| crystal | space group | functional | result |
|---|---|---|---|
| KGaSb4 | #62 | r²SCAN+rVV10 | distance between the nearest gallium and antimony atoms 2.66 Å; Sb–Sb nearest-neighbor distance 2.84 Å; distance between the nearest potassium and antimony atoms 3.60 Å |
| YAuOTe | #67 | DFT-r2SCAN | distance between the nearest yttrium and oxygen atoms 2.28 Å; distance between the nearest gold and tellurium atoms 2.69 Å |
| Sr2Au | #12 | r²SCAN+rVV10 | Au–Au nearest-neighbor distance 3.05 Å; distance between the nearest strontium and gold atoms 3.18 Å |
| C24H22ClNO3 | #1 | r²SCAN+rVV10 | distance between the nearest hydrogen and nitrogen atoms 1.02 Å; distance between the nearest carbon and hydrogen atoms 1.08 Å; distance between the nearest carbon and oxygen atoms 1.21 Å; C–C nearest-neighbor distance 1.35 Å; distance between the nearest carbon and chlorine atoms 1.74 Å |
| Ca6Pd3Ag | #11 | DFT-r2SCAN | Pd–Pd nearest-neighbor distance 2.82 Å; distance between the nearest calcium and palladium atoms 2.85 Å; distance between the nearest palladium and silver atoms 2.86 Å |
| MnCu12Ga3 | #123 | DFT-r2SCAN | Cu–Cu nearest-neighbor distance 2.56 Å; distance between the nearest copper and gallium atoms 2.56 Å; distance between the nearest manganese and copper atoms 2.59 Å |
| MnCu4Ga | #65 | DFT-r2SCAN | Cu–Cu nearest-neighbor distance 2.50 Å; distance between the nearest copper and gallium atoms 2.54 Å; distance between the nearest manganese and copper atoms 2.54 Å |
| Y4NiRh3 | #47 | DFT-r2SCAN | distance between the nearest yttrium and nickel atoms 2.93 Å; distance between the nearest yttrium and rhodium atoms 2.95 Å |